According to GGA-PBEsol, the (100) face of ordered Cd0.6Zn0.4S0.6Te0.4 [I-4m2, tetragonal] (4.2 Å film) has a calculated band gap of 1.50 eV.